DFT results

[r2SCAN+rVV10] NaPS4Sr (P21/m, #11): V_zz at the Na nucleus = 0.50 ×10²¹ V/m², Na-site field-gradient asymmetry parameter = 0.04, Na quadrupolar coupling constant C_Q (absolute value) = 1.25 MHz, Na NQR frequency ν_NQR (highest line) = 0.623 MHz, V_zz at the Sr nucleus = -3.35 ×10²¹ V/m², Sr-site field-gradient asymmetry parameter = 0.54
[r2SCAN+U+rVV10] AtCl7Ti3 (Cm, #8): V_zz at the At nucleus = 28.0 ×10²¹ V/m², At-site field-gradient asymmetry parameter = 0.11
[r²SCAN] CaGePd2 (Pnma, #62): V_zz at the Ca nucleus = 1.73 ×10²¹ V/m², Ca-site field-gradient asymmetry parameter = 0.62, Ca quadrupolar coupling constant C_Q (absolute value) = 1.70 MHz, Ca NQR frequency ν_NQR (highest line) = 0.350 MHz, V_zz at the Pd nucleus = 5.83 ×10²¹ V/m², Pd-site field-gradient asymmetry parameter = 0.71
[r²SCAN] Ag2CaF8Ir (P2/m, #10): V_zz at the Ag nucleus = 5.45 ×10²¹ V/m², Ag-site field-gradient asymmetry parameter = 0.07, V_zz at the Ca nucleus = 3.83 ×10²¹ V/m², Ca-site field-gradient asymmetry parameter = 0.93, Ca quadrupolar coupling constant C_Q (absolute value) = 3.78 MHz, Ca NQR frequency ν_NQR (highest line) = 0.734 MHz